DFT results

When VAu2 intermetallic [No. 71] is calculated with PET-OMat-S (machine-learned potential) (remark: not the ground state; doubtful: it relaxed to a cell whose proportions differ from the given one's by over 8%), the unit cell volume is 100.5 Å³ and the number of atoms in the cell is 6.
We ran SOGGA on Ir4Cu intermetallic [No. 87] and found that its unit cell volume is 134.9 Å³, its number of atoms in the cell is 10 and its volume per atom is 13.49 Å³.
We ran r2SCAN meta-GGA on Fe3W7N12 (iron tungsten nitride) [No. 12] and found that its unit cell volume is 451.9 Å³, its number of atoms in the cell is 44 and its volume per atom is 10.27 Å³.
When EuZn3 intermetallic [No. 225] is calculated with DFT (PBEsol), the unit cell volume is 290.6 Å³ and the number of formula units Z is 4.
When Ge2SnSSe2 [No. 107] is calculated with SevenNet-0 (machine-learned potential), the unit cell volume is 299.6 Å³ and the number of formula units Z is 2.
When CuSeO3 [P-1] is calculated with r2SCAN meta-GGA, the unit cell volume (30 atoms) is 406.2 Å³.
When Pb4Zn2Se5Te [No. 164] is calculated with r2SCAN+SOC, the unit cell volume is 316.4 Å³ and the number of formula units Z is 1.
When Lu6Rh8O21 (lutetium rhodium oxide) [No. 15] is calculated with r2SCAN meta-GGA, the unit cell volume (140 atoms) is 1641 Å³.
When YScIn2 [Cmmm] is calculated with r2SCAN meta-GGA, the unit cell volume (8 atoms) is 195.4 Å³.
When Cu2B2STeSe2 [No. 5] is calculated with PET-MAD-S 1.6 (machine-learned potential), the unit cell volume (16 atoms) is 276.2 Å³.
We ran LAK on L21 Co2MnGe and found that its unit cell volume (Z = 4) is 193.6 Å³.
When Sn2GeSi7 [No. 44] is calculated with PET-OMat-S (machine-learned potential), the unit cell volume is 468.3 Å³, the number of formula units Z is 2 and the volume per atom is 23.42 Å³.